Calculated properties

| Compound | Space group | Method | Result |
|---|---|---|---|
| cubic sodium molybdate | - | GGA-PBEsol | volume of the conventional unit cell 750.4 Å³; number of atoms in the cell 56 |
| Hf3TiW8 | No. 160 | GGA-PBE | unit cell volume (hexagonal axes) 654.3 Å³; number of formula units Z 3; volume per atom 18.17 Å³ |
| Nb2CP MAX phase | - | PET-OMat-S (machine-learned potential) | unit cell volume 110.7 Å³; number of formula units Z 2 |
| Mg3Zn4Ge4TeO18 | No. 143 | r²SCAN | volume of the conventional unit cell 301.8 Å³; number of atoms in the cell 30 |
| WMo | No. 11 | AM05 | unit cell volume 61.85 Å³; number of formula units Z 2; volume per atom 15.46 Å³ |
| strontium mononitride (SrN) | No. 12 | GGA-PBEsol | conventional cell volume 333.2 Å³; number of atoms in the cell 16; volume per atom 20.83 Å³ |
| silinaite (NaLiSi2O5·2H2O) | - | r²SCAN | unit cell volume (60 atoms) 593.4 Å³ |
| ZrCuGaSe3 | No. 63 | PET-OMAD-S (machine-learned potential) | volume of the conventional unit cell 498.5 Å³; number of atoms in the cell 24; volume per atom 20.77 Å³ |
| Hf4C3O | R-3m | r²SCAN | unit-cell volume (hexagonal axes) 297.5 Å³; number of formula units Z 3; volume per atom 12.40 Å³ |
| Ca4AsCl5 | Cmmm | r²SCAN | volume of the conventional unit cell 554.4 Å³; number of atoms in the cell 20 |
| Zn7S5Se2 | No. 119 | Stillinger-Weber (force field) | unit-cell volume 580.7 Å³; number of atoms in the cell 28; volume per atom 20.74 Å³ |
| Sr2Mg3Al | No. 194 | r²SCAN | conventional cell volume 696.7 Å³; number of atoms in the cell 24 |
| MgHf2Au2 | No. 127 | r²SCAN | unit cell volume (10 atoms) 200.3 Å³ |
| As2SeSCl2 | No. 6 | SevenNet-0+D3(BJ) (machine-learned potential) | cell volume V 142.0 Å³; number of formula units Z 1 |
| ZrPd3 | No. 221 | HSE | unit cell volume (Z = 1) 63.60 Å³ |
| Fe3V2O8 | No. 2 | r2SCAN+U | unit cell volume 270.9 Å³; number of formula units Z 2 |